Calculated properties

crystal & symmetry & functional & result \\
\hline
LiZn2GaS4 & I-42m & r²SCAN+D4 & volume of the conventional unit cell (Z = 2) 311.0 Å³ \\
Na2CdGe & F-43m & GGA-PBE & volume of the conventional unit cell (Z = 4) 355.2 Å³ \\
Rh8Al & I4/mmm & r2SCAN meta-GGA & cell volume 247.3 Å³; number of atoms in the cell 18; volume per atom 13.74 Å³ \\
Sr3TeS6 & C2/m & r2SCAN meta-GGA & unit cell volume 536.8 Å³; number of formula units Z 2 \\
ZnAl2GeN4 & Pmn21 & HSE06 hybrid DFT & volume of the unit cell (16 atoms) 173.8 Å³ \\
Ba5SSe4 & Immm & HSE06 hybrid DFT & unit cell volume 715.7 Å³; number of formula units Z 2 \\
PdCu3 & I4/mmm & r2SCAN meta-GGA & conventional cell volume (Z = 2) 99.12 Å³ \\
La4Pt2Bi & Cmcm & r2SCAN meta-GGA & conventional cell volume (28 atoms) 902.4 Å³ \\
CoIr7 & Fm-3m & TM & volume of the unit cell 441.4 Å³; number of formula units Z 4 \\
Ti2SSe2Te & P3m1 & DFT-LDA & unit cell volume 122.4 Å³; number of formula units Z 1 \\
Sr2In2Al2Te5Se3 & P1 & PET-MAD-S 1.6 (machine-learned potential) & unit cell volume 463.4 Å³; number of formula units Z 1 \\
CsNa2SbSe4 & I-42m & GGA-PBEsol & unit-cell volume 525.8 Å³; number of formula units Z 2; volume per atom 32.87 Å³ \\
PdAuZnAl & P4mm & r2SCAN meta-GGA & cell volume V 59.64 Å³; number of atoms in the cell 4; volume per atom 14.91 Å³ \\
Au3SbS3 & R3c & r²SCAN+rVV10 & unit cell volume (hexagonal axes) 922.3 Å³; number of formula units Z 6; volume per atom 21.96 Å³ \\
SiPb & Iba2 & HSE12s & unit-cell volume (16 atoms) 428.7 Å³; volume per atom 26.79 Å³ \\
Cs2LiBiCl6 & P4/mmm & DFT-LDA & unit-cell volume (Z = 1) 287.6 Å³ \\